formula & space group & system & functional & Seebeck coefficient at 600 K (doping 1e+18 per cm³) [μV/K] & Seebeck coefficient at 600 K (doping 1e+19 per cm³) [μV/K] & Seebeck coefficient at 600 K (doping 1e+20 per cm³) [μV/K] \\
\hline
SrBi2O6 & P63/mcm & electrons & r2SCAN with spin–orbit coupling & -482 & -287 & -120 \\